Calculated properties

We ran GGA-PBE on vacancy-ordered double perovskite Rb2PtBr6 (Fm-3m) and found that its unit cell volume (Z = 4) is 1245 Å³ and its volume per atom is 34.59 Å³.
We ran optB88-vdW on K2 Li1 Sb1 (R3m) and found that its unit-cell volume (hexagonal axes) is 391.6 Å³ and its number of atoms in the cell is 12.
When Cu1 In3 La2 (Pmm2) is calculated with r²SCAN, the unit cell volume is 160.6 Å³ and the number of atoms in the cell is 6.
We ran r2SCAN+rVV10 on Cu3 K1 Na2 Te3 (P4/nmm) and found that its cell volume is 423.4 Å³ and its number of atoms in the cell is 18.
When Cu2SO4 (Fddd) is calculated with r2SCAN+D4, the unit-cell volume (Z = 8) is 686.0 Å³.
We ran GGA-PBEsol on As2 Ga1 In5 Sb4 (Pm) and found that its unit-cell volume is 301.8 Å³, its number of formula units Z is 1 and its volume per atom is 25.15 Å³.
When AgPdMoCl6 (P312) is calculated with r2SCAN+U+rVV10, the unit-cell volume (9 atoms) is 205.1 Å³.
We ran MS-B86bl on Ir1 La3 Ni2 Zn3 (P-6) and found that its cell volume is 180.1 Å³ and its number of atoms in the cell is 9.
When Al3 Ru4 Si1 (Pmmm) is calculated with HISS+SOC, the unit cell volume is 101.5 Å³ and the number of formula units Z is 1.
We ran r²SCAN on Ca3 La2 N4 (P-1) and found that its cell volume (18 atoms) is 349.0 Å³.
When PdAu (I4/mmm) is calculated with SevenNet-l3i5 (machine-learned potential), the cell volume is 267.6 Å³ and the number of formula units Z is 8.
When MnIrSn (F-43m) is calculated with r²SCAN, the volume of the unit cell is 231.0 Å³, the number of atoms in the cell is 12 and the volume per atom is 19.25 Å³.
When Cd6Zn6S9TeSe2 (P31m) is calculated with GGA-PBEsol, the volume of the conventional unit cell is 556.7 Å³ and the number of formula units Z is 1.
We ran r2SCAN+SOC on HfNiP (P-6m2) and found that its unit-cell volume is 42.97 Å³ and its number of atoms in the cell is 3.
When H1 Na2 O9 P3 (P-1) is calculated with r²SCAN, the unit cell volume (30 atoms) is 356.4 Å³.
When Ag1 Cl8 Hg2 K1 (P-1) is calculated with r2SCAN+rVV10, the unit-cell volume is 340.2 Å³ and the number of formula units Z is 1.